Simulation summary

Within PBE+D3(BJ), GeSSe in P2/m, No. 10 is found to have a cell volume of 125.0 Å³ and a number of atoms in the cell of 6.